## Ho2CrO6 (C2/c)
r2SCAN meta-GGA results
cell volume (36 atoms): 431.6 Å³
volume per atom: 11.99 Å³